First-principles data

K3MoP2O8 (space group No. 164) by r2SCAN+U → electron mass (in the ab plane) 1.8 m_e
Au6LaSi2 (space group No. 123) by SevenNet-l3i5 (machine-learned potential) → formation energy -0.4 eV per atom
Ag3AsS4 (space group No. 31), P atom occupying a S lattice site, 4b (0.23, 0.66, 0.58) by r2SCAN with HSE06 band edges (remark: further charges may be stable) → unpaired electrons (charge 0) 1, unpaired electrons (charge -1) 0.00
BiCsF6 (space group No. 148) by DFT (r2SCAN) → electron effective mass 1.40 electron masses
Sn4Ni4Ca3 (space group No. 217) by DFT (r2SCAN) → electrons per atom (filled shells, Ni 3d) 8.9, band centre from the Fermi level (filled shells, Ni 3d) -2.10 eV, electrons per atom (filled shells, Sn 5s) 1.6, band centre from the Fermi level (filled shells, Sn 5s) -7.89 eV, electrons per atom (filled shells, Sn 5p) 3.4, band centre from the Fermi level (filled shells, Sn 5p) -2.85 eV
TiGeMoO6 (space group P-31c) by r2SCAN+U → electrons per atom (filled shells, Ti 3d) 1.8, band centre from the valence band top (filled shells, Ti 3d) -4.25 eV, electrons per atom (filled shells, Ge 4s) 0.6, band centre from the valence band top (filled shells, Ge 4s) -8.54 eV, electrons per atom (filled shells, Ge 4p) 0.9, band centre from the valence band top (filled shells, Ge 4p) -5.77 eV
YOF(0001) on a Si(111) substrate by r2SCAN+rVV10 → shortest distance across 3.34 Å
Ag3Na2Cl8 (space group No. 12) by r2SCAN+rVV10 → mean phonon frequency (Na) 135 cm-1, mean phonon frequency (Ag) 107 cm-1, mean phonon frequency (Cl) 147 cm-1
AgCu2PS4 (space group Pmn21), Co substituting for Ag, 1 in 4 by DFT (r2SCAN) → lattice constant a 7.579 Å, lattice constant b 6.258 Å, lattice constant c 6.116 Å, mean distance from the doped site to its 4 nearest neighbours 2.321 Å, change in volume per atom -1.806 %
GaKH4 (space group No. 62), electrons by r2SCAN + spin-orbit coupling → Seebeck coefficient at 600 K (doping 1e+18 per cm³) -725 μV/K, Seebeck coefficient at 600 K (doping 1e+19 per cm³) -526 μV/K, Seebeck coefficient at 600 K (doping 1e+20 per cm³) -329 μV/K, Seebeck coefficient at 600 K (doping 1e+21 per cm³) -138 μV/K
amorphous Ga7Te75Se18 by r2SCAN with HSE06's shift (remark: a learned potential made the glass) → refractive index at 1550 nm 4.429
Ir4VNb3 (space group No. 10) by DFT (r2SCAN) → sizes of spin moments (with spin-orbit coupling, V) 1.05 μB, net spin moment (with spin-orbit coupling) 0.78 μB per formula unit
CuFr5PoO2 (space group No. 123) by r2SCAN+rVV10 → field gradient Vzz (O) 5.66 ×10²¹ V/m², field gradient's asymmetry (O) 0.00, quadrupole coupling size (O) 3.51 MHz, highest NQR line (O) 1.05 MHz
Al4BaNa2Si4O16 (space group No. 45) by DFT (r2SCAN) → mean Bader charge (Na) 0.90 e, mean Bader charge (Ba) 1.67 e, mean Bader charge (Al) 2.58 e, mean Bader charge (Si) 3.33 e, mean Bader charge (O) -1.70 e
CH8N3O4PS (space group C2/c) by r2SCAN+rVV10 → energy above hull 113 meV/atom, cohesive energy 4.10 eV/atom, density 1.84 g/cm³
Cu6TeSe2 (space group C2/c) by DFT (r2SCAN) → distance to the next valence band 0.28 eV
CuKRb2O2 (space group No. 58) by DFT (r2SCAN) → nearest neighbours (Cu–O) 1.79 Å, nearest neighbours (Rb–O) 2.73 Å, nearest neighbours (K–O) 2.87 Å
C2H3P (space group No. 36), pressure: 4.5 GPa by PBEsol+D3(BJ) (remark: without LO-TO splitting) → highest zone-center phonon 2925 cm⁻¹
Al2Cr3TiC2 (space group No. 156) by DFT (r2SCAN) → shear modulus 129 GPa, Young's modulus 303 GPa
X2 phase Y2SiO5, Si-site vacancy by r2SCAN with HSE06 band edges → emission width at 300 K (electron capture at charge -3) 0.63 eV
CrZr10Sb5 (space group No. 97) by DFT (r2SCAN) → electrons per atom (filled shells, Sb 5p) 3.6, band centre from the Fermi level (filled shells, Sb 5p) -3.73 eV
ZrSiO4 (space group I41/amd), Al on Si's site next to Y on Zr's site by PBE0 (remark: the host may rearrange around Al_Si–Y_Zr(+1)) → transition level above valence band (+1/0) 0.48 eV
AuPd2Zn4AgO8 (space group No. 47), temperature: 300 by Boltzmann equation in PET-MAD, on a structure that the potential relaxed and DFT didn't → share of the lattice thermal conductivity that is tunnelling between modes at 300 K by the Boltzmann equation in a learned potential 2.79 %, share of the heat-carrying phonons' scattering that is by four-phonon collisions at 300 K by the Boltzmann equation in a learned potential 10.4 %, free path beyond which half of the heat is carried at 300 K by the Boltzmann equation in a learned potential 18.6 nm, lattice thermal conductivity along a at 300 K by the Boltzmann equation in a learned potential 6.32 W/(m K), lattice thermal conductivity along b at 300 K by the Boltzmann equation in a learned potential 17.98 W/(m K), lattice thermal conductivity along c at 300 K by the Boltzmann equation in a learned potential 4.75 W/(m K)
Pt2SnS6 (space group C2/m), interstitial Sn, in the growth that favours it most by r2SCAN+rVV10 with HSE06 band edges (remark: further charges may be stable) → formation energy with Fermi level in mid gap 1.81 eV
V2CaO6 (space group No. 12), Cr atom occupying a vanadium lattice site, sublattice concentration 1/6 by DFT-PBEsol → net spin moment of the cell 1 μB, largest spin moment on one atom 0.737 μB
GaZnKBr4 (space group No. 11) by r2SCAN+rVV10 → distance to the next valence band 0.00 eV
Zr4Te5Se (space group C2/m) by r2SCAN+rVV10 → electrons per atom (filled shells, Zr 4d) 3.1, band centre from the Fermi level (filled shells, Zr 4d) -2.96 eV, electrons per atom (filled shells, Te 5s) 1.8, band centre from the Fermi level (filled shells, Te 5s) -11.46 eV, electrons per atom (filled shells, Te 5p) 4.4, band centre from the Fermi level (filled shells, Te 5p) -3.07 eV
SnCdCu2S4 (space group No. 31), Cu-on-Sn antisite defect, under the most favorable growth conditions for the defect by r2SCAN with HSE06 band edges → formation energy with Fermi level in mid gap 1.38 eV
Cu3CaO4 (space group No. 65), -0.5% [010] uniaxial strain by DFT-PBEsol → magnetic moment 0.0 μB per atom
Sc11Nb3O24 (space group P1), W on Nb's site, site 1a at 0.51 0.32 0.65 by r2SCAN with HSE06 band edges (remark: further charges may be stable) → emission width at 300 K (hole capture at charge 0) 0.68 eV
Ru2MnTi (space group No. 123) by DFT (r2SCAN) → states at the Fermi level 0.46 per eV per atom
BiGa2Ir4Nb4Sb (space group No. 82) by HSEsol → elastic Debye temperature 331.3 K